Computed values

## TlAsBr₄ (No. 15)
r2SCAN+rVV10 results
volume: 32 Å³ per atom

## aluminium vanadate (AlVO₄) (No. 12), Al vacancy
HSE06 hybrid DFT results
remark: further charges may be stable
transition level above valence band (+3/+2): 1.07 eV
transition level below conduction band (+3/+2): 2.80 eV

## Ta₂CrZn₂O₈ (No. 15)
r2SCAN+U results
electron mass (along b): 2.7 m_e
electron mass (along c): 3.7 m_e
electron mass (along a): 12 m_e

## HoNa₃Cl₆ (No. 14)
r2SCAN+rVV10 results
highest phonon frequency: 301 cm-1
highest longitudinal phonon frequency at gamma: 301 cm-1
mean phonon frequency: 144 cm-1
Debye temperature of the mean phonon frequency: 277 K
widest phonon gap: 0 cm-1
zero point energy: 26.8 meV/atom